Calculated properties

According to r2SCAN+rVV10, AsSc3Te3 (P2_1/m) (calculated at 600 K) has a cubic anharmonic force as a percentage of the harmonic force at classical thermal displacements of 26, a 100 × τ_4ph⁻¹/τ_total⁻¹ for heat-carrying modes of 9 and a coherences' conductivity κ_C as a percentage of total lattice thermal conductivity of 8. According to DFT (r2SCAN), Cs4KReO6 (C2/m) has a modulus of the rhenium nuclear quadrupole coupling e²Qq/h of 132 MHz and a highest zero-field quadrupole resonance frequency of the Re nuclei of 38.9 MHz. At the r2SCAN+U and HSE06 level, CaFeLaO6W (P1) (remark: signs depend on the cell's orientation) shows an e11 of -0.01 C/m², an e12 of -0.25 C/m², an e13 of -0.16 C/m², an e14 of -0.12 C/m², an e15 of 0.09 C/m² and an e16 of -0.04 C/m². At the vdW-DF2 level, Co6GeNi (P-6m2) (under biaxial strain of +1.5% in the (0001) plane, other dimensions fixed) shows a magnetic moment per atom of 1.2 μ_B/atom. According to DFT (r2SCAN), Ca2O8Ru3 (C2/m) has an E_hull of 35 meV per atom, a cohesive energy (E_coh) of 5.36 eV atom⁻¹ and a ρ of 5.11 g/cc. At the r2SCAN+rVV10 level, Nd3Sb5Ti (P6_3/mcm) shows an imaginary part of the dielectric constant due to interband transitions at 3 eV of 16 and an imaginary part of the dielectric constant due to interband transitions at 5 eV of 11. At the r2SCAN+rVV10 level, 1L ZrS2 on a MoSi2(110) electrode shows a work per unit area to rigidly separate the interface of 0.910 J/m², a height of the monolayer above the substrate surface of 2.67 Å, a WF of the contact of 4.13 eV and a vacuum level change (sheet-covered minus bare surface) of 1.10 eV. According to r2SCAN+rVV10, SrSb3 (C2/m) has a zz component of the Sr electric-field-gradient tensor in its principal axis system of 2.71 ×10²¹ V/m², a strontium electric field gradient (EFG) asymmetry parameter of 0.60, a modulus of the strontium nuclear quadrupole coupling e²Qq/h of 20.0 MHz and a highest zero-field quadrupole resonance frequency of the Sr nuclei of 3.24 MHz.